First-principles data

We ran r²SCAN on monoclinic Ca₂Pt₂Ge(111) surface in C2/c, monoclinic and found that its surface energy per unit area is 1.03 J/m2.

We ran r²SCAN on the (105) surface of TaNb4C5 in Immm (ending in TaNb4C5 over TaNb4C5) and found that its surface energy per unit area is 1.60 J/m2.